First-principles data

When Ti2Pd8Au (C2/m) is calculated with DFT (r2SCAN), the resistivity times mean free path along worst axis is 17.3 ×10⁻¹⁶ Ω m².
When YbZn2(PO4)2 (P-1) is calculated with DFT (r2SCAN), the resistivity times mean free path along worst axis is 140 ×10⁻¹⁶ Ω m² and the spin polarisation of current is 30 %.
We ran DFT (r2SCAN) on La2MgAg3Sn4 (P-4m2) and found that its resistivity times mean free path along worst axis is 103 ×10⁻¹⁶ Ω m².
We ran DFT (r2SCAN) on ordered SrPd2Sn1.5Si0.5 (P-4m2) and found that its resistivity times mean free path along worst axis is 37.5 ×10⁻¹⁶ Ω m².
We ran DFT (r2SCAN) on Pd5Pt4Zn (Pmmm) and found that its resistivity times mean free path along worst axis is 17.4 ×10⁻¹⁶ Ω m² and its spin polarisation of current is 12 %.
When SrGaSb (Pnma) is calculated with r²SCAN+rVV10, the resistivity times mean free path along worst axis is 564 ×10⁻¹⁶ Ω m².
When CaPd6Bi2 (P-3m1) is calculated with DFT (r2SCAN), the resistivity times mean free path along worst axis is 18.5 ×10⁻¹⁶ Ω m².
We ran DFT (r2SCAN) on Nb3Mn8Ir (P3m1) and found that its resistivity times mean free path along worst axis is 61.5 ×10⁻¹⁶ Ω m².
When LaRuAsN (P4/nmm) is calculated with DFT (r2SCAN), the resistivity times mean free path along worst axis is 28.4 ×10⁻¹⁶ Ω m².
When YNi3Ga2 (Cmmm) is calculated with DFT (r2SCAN), the resistivity times mean free path along worst axis is 9.90 ×10⁻¹⁶ Ω m².
We ran DFT (r2SCAN) on ordered Zr1.5Ti0.5Sb (Immm) and found that its resistivity times mean free path along worst axis is 39.1 ×10⁻¹⁶ Ω m².
We ran DFT (r2SCAN) on Mg5Au6 (Immm) and found that its resistivity times mean free path along worst axis is 15.8 ×10⁻¹⁶ Ω m².
We ran DFT (r2SCAN) on YPt4Zn2Al (R-3m) and found that its resistivity times mean free path along worst axis is 17.3 ×10⁻¹⁶ Ω m².
When YPdSn (Pnma) is calculated with DFT (r2SCAN), the resistivity times mean free path along worst axis is 26.5 ×10⁻¹⁶ Ω m².
When Ni8Pt (I4/mmm) is calculated with DFT (r2SCAN), the resistivity times mean free path along worst axis is 6.21 ×10⁻¹⁶ Ω m² and the spin polarisation of current is 36 %.
When Zr2Ru5Si2Sb (P4/mbm) is calculated with DFT (r2SCAN), the resistivity times mean free path along worst axis is 74.3 ×10⁻¹⁶ Ω m² and the spin polarisation of current is 44 %.
We ran DFT (r2SCAN) on La2RhP (Amm2) and found that its resistivity times mean free path along worst axis is 268 ×10⁻¹⁶ Ω m².
When Y8C3OS4 (R-3m) is calculated with DFT (r2SCAN), the resistivity times mean free path along worst axis is 24.9 ×10⁻¹⁶ Ω m².
We ran r²SCAN+rVV10 on SrSbAs (P2_1/m) and found that its resistivity times mean free path along worst axis is 130 ×10⁻¹⁶ Ω m².
When Zr4PdZn (I422) is calculated with DFT (r2SCAN), the resistivity times mean free path along worst axis is 17.3 ×10⁻¹⁶ Ω m².
We ran DFT (r2SCAN) on Ca2Pd3 (Immm) and found that its resistivity times mean free path along worst axis is 35.5 ×10⁻¹⁶ Ω m².
When Pd6InGa (P4/mmm) is calculated with DFT (r2SCAN), the resistivity times mean free path along worst axis is 10.4 ×10⁻¹⁶ Ω m².
We ran DFT (r2SCAN) on CaPd6In6 (Immm) and found that its resistivity times mean free path along worst axis is 19.7 ×10⁻¹⁶ Ω m².
When Hf5C4O (C2/m) is calculated with DFT (r2SCAN), the resistivity times mean free path along worst axis is 19.7 ×10⁻¹⁶ Ω m².